Simulation summary

| crystal | space group | case | functional | remark | workfunction [eV] |
|---|---|---|---|---|---|
| Ca8In3 | P-1 | (010) surface, ending in half a plane of Ca over Ca2In | r²SCAN | - | 2.84 |
| tetragonal PdRh₂Ti₃ | P4/mmm, tetragonal | (110) surface, 4.1 Å thick film | GGA-PBEsol | - | 4.18 |
| tetragonal Ir₈Pt | I4/mmm, tetragonal | (101) surface, 13.9 Å thick film | HSE03 | - | 5.28 |
| cubic Au₇Hg | Fm3̄m, cubic | (110) surface | GGA-PBEsol | - | 4.99 |
| cubic N₂ScTi | Fd3̄m, cubic | (100) surface | r²SCAN | - | 2.44 |
| colusite Cu₁₃Ge₃MoS₁₆ | - | (100) surface, terminated by 3 Cu (out of Cu₇Ge) over 8 S | r²SCAN | - | 5.86 |
| orthorhombic Au₃InMg₂Y₃ | Amm2, orthorhombic | (010) surface, 6.5 Å thick film | TASK | - | 2.89 |
| hexagonal Sb₆Ti₆Zr | P6/mmm, hexagonal | (101̄1) surface, 12.9 Å thick film | GGA-PBEsol | - | 4.09 |
| Cr₂Ti | - | (101̄0) slab, ca. 8 Å thick | r²SCAN | - | 4.05 |
| Zr2InN | P63/mmc | (10-10) surface, ending in half a plane of N over Zr2In | r²SCAN | - | 3.88 |
| tetragonal PdY₂ | I4/mcm, tetragonal | (332) surface | r²SCAN | - | 3.25 |
| Ca3GaO | Pm-3m | (210) surface, ending in CaGa over Ca2O | r²SCAN | - | 2.91 |
| KPtN | P42/mmc | (001) surface | r²SCAN | - | 5.22 |
| OsGe2 | Cmce | (201) surface | r2SCAN+rVV10 | - | 4.63 |
| L12 GeNi₃ | Pm3̄m, cubic | (111) surface, 4.1 Å thick film | LDA | doubtful | 5.22 |
| YNi2Sb2 | P4/nmm | (100) surface, 6.5 Å film | r²SCAN | - | 4.17 |